In3AuPdSc3 in P-6 | r²SCAN | DOS at the Fermi level (SOC included) 0.57 per eV per atom
AlCo2ZrSc in Imm2 | r²SCAN | ωp 3.03 eV | rms electron group velocity at EF 3.24 ×10⁵ m/s | ρ0 × λ 19.5 ×10⁻¹⁶ Ω m² | min. plasma freq. 1.83 eV | max. plasma freq. 4.16 eV | best-axis ρλ 11.2 ×10⁻¹⁶ Ω m²